Calculated properties

We ran DFT (LDA) on AgTe in F-43m, No. 216 and found that its unit cell volume (8 atoms) is 231.2 Å³.
We ran DFT-r2SCAN on LiAu (lithium auride) in I41/amd, No. 141 and found that its cell volume is 123.6 Å³ and its number of atoms in the cell is 8.
When SO2F2 (sulfuryl difluoride) in Fmm2, No. 42 is calculated with r²SCAN+rVV10, the cell volume V is 272.8 Å³, the number of atoms in the cell is 20 and the volume per atom is 13.64 Å³.
When Hf2Ga3 in Fdd2 is calculated with DFT-r2SCAN, the volume of the conventional unit cell (Z = 8) is 694.8 Å³.
When Sm2CrMoO8 in I-4m2 is calculated with MACE-MPA-0 (machine-learned potential), the cell volume V (24 atoms) is 368.0 Å³.
We ran B3LYP on Pd(IO3)2 in Pbca and found that its cell volume is 642.6 Å³ and its number of atoms in the cell is 36.
We ran vdW-DF2 on ScOI in C2/m and found that its volume of the conventional unit cell is 584.3 Å³, its number of formula units Z is 8 and its volume per atom is 24.35 Å³.
When OsSbS in P21/c is calculated with SevenNet-l3i5 (machine-learned potential), the cell volume is 228.1 Å³ and the number of formula units Z is 4.
When SmMg2Pt in Cmcm, No. 63 is calculated with DFT-r2SCAN, the unit-cell volume is 356.0 Å³ and the number of formula units Z is 4.
We ran DFT-r2SCAN on LiBC2 in C2, No. 5 and found that its conventional cell volume is 131.8 Å³ and its number of formula units Z is 4.
When HfTi2PtS8 in C2/m, No. 12 is calculated with DFT-HSE06, the cell volume V (Z = 2) is 492.4 Å³.
When Ba2Pa2O7 in R-3m, No. 166 is calculated with DFT-r2SCAN, the volume of the unit cell (hexagonal axes) is 777.1 Å³ and the number of formula units Z is 3.
We ran DFT-r2SCAN on ordered AlP0.25As0.75 in Pmm2, No. 25 and found that its cell volume V (8 atoms) is 177.9 Å³ and its volume per atom is 22.24 Å³.
When LaSnN in P4/nmm is calculated with DFT-HSE06, the unit cell volume (Z = 2) is 155.7 Å³ and the volume per atom is 25.95 Å³.
We ran DFT (LDA) on RuMoCN in P63mc, No. 186 and found that its conventional cell volume (Z = 2) is 79.26 Å³.
When SrPdTe in F-43m is calculated with DFT-PBEsol, the volume of the unit cell is 313.7 Å³ and the number of formula units Z is 4.